Calculated properties

| Crystal | Symmetry | System | Theory | Remark | Formation energy ΔE<sub>f</sub> with the Fermi level at the center of the bandgap [eV] |
|---|---|---|---|---|---|
| AgAlP<sub>2</sub>S<sub>6</sub> | Fdd2, #43 | F<sub>S</sub>, 16b (0.03 0.27 0.66), allowed μ<sub>i</sub> giving the lowest defect E<sub>form</sub> | r2SCAN with HSE06 band edges | - | 1.59 |
| Li<sub>4</sub>TaNb<sub>3</sub>O<sub>12</sub> | R3, #146 | V<sub>Li</sub>, 3a site (0, 0, 0.25), most favorable growth conditions for the defect | r2SCAN with HSE06 band edges | - | 0.62 |
| Mg<sub>2</sub>Cd<sub>2</sub>Te<sub>3</sub>Se | C2, #5 | Ce<sub>Cd</sub>, at the defect's most favorable μ limit | r2SCAN+rVV10 with HSE06 band edges | further charges may be stable | 1.14 |
| lanthanum silver oxysulfide | P4/nmm, #129 | Er<sub>La</sub>, at the defect's most favorable μ limit | r2SCAN with HSE06 band edges | The perfect crystal gains by a distortion that a defect or a carrier set off in another calculation, so it is probably unstable at 0 K, and these numbers are for the undistorted form | 0.56 |
| scandium oxychloride | Pmmn, #59 | Ni<sub>Sc</sub>, at the defect's most favorable μ limit | r2SCAN+rVV10 with HSE06 band edges | further charges may be stable | 0.92 |
| Zn<sub>3</sub>Te<sub>2</sub>Se | Cc, #9 | Te<sub>i</sub>, at the defect's most favorable μ limit | r2SCAN+rVV10 with HSE06 band edges | further charges may be stable | 2.86 |
| Sc<sub>2</sub>CF<sub>2</sub> | P-3m1, #164 | Fe<sub>Sc</sub>, at the defect's most favorable μ limit | r2SCAN+rVV10 with HSE06 band edges | further charges may be stable | 2.43 |
| strontium metasilicate | Pm-3m, #221 | Si<sub>i</sub>, at the defect's most favorable μ limit | r2SCAN with HSE06 band edges | further charges may be stable | 4.63 |